| Compound | Space group | Functional | Result |
|---|---|---|---|
| In2SbAs | #115 | MACE-MPA-0 (machine-learned potential) | conventional cell volume (8 atoms) 262.7 Å³ |
| BaNbNO2 | #99 | hybrid DFT (HSE06) | volume of the conventional unit cell 73.29 Å³; number of atoms in the cell 5 |
| Gd5In3O | #140 | DFT (r2SCAN) | volume of the unit cell (36 atoms) 970.6 Å³; volume per atom 26.96 Å³ |
| Y2Se3 | C2/c | SevenNet-0+D3(BJ) (machine-learned potential) | unit cell volume 556.3 Å³; number of atoms in the cell 20; volume per atom 27.81 Å³ |
| KAcSnSe3 | #11 | r2SCAN+rVV10 | conventional cell volume 419.5 Å³; number of formula units Z 2 |
| Pb3HgSSe3 | #6 | PET-OMAD-S (machine-learned potential) | conventional cell volume (8 atoms) 256.2 Å³ |
| C19H38O7 | #1 | r2SCAN+rVV10 | volume of the conventional unit cell (64 atoms) 457.0 Å³; volume per atom 7.140 Å³ |
| Mn5Ni | Amm2 | SevenNet-0 (machine-learned potential) | unit-cell volume (12 atoms) 131.6 Å³ |
| PtAl3 | #194 | PET-OMat-S (machine-learned potential) | unit cell volume (Z = 2) 131.3 Å³ |
| CaZrGeO5 | #15 | r2SCAN+SOC | unit cell volume 428.8 Å³; number of formula units Z 4 |
| La2YFe3Si6 | #12 | DFT (PBEsol) | cell volume (24 atoms) 410.4 Å³; volume per atom 17.10 Å³ |
| RhCo4Al7 | #47 | SevenNet-l3i5 (machine-learned potential) | unit cell volume 179.5 Å³; number of formula units Z 1; volume per atom 14.96 Å³ |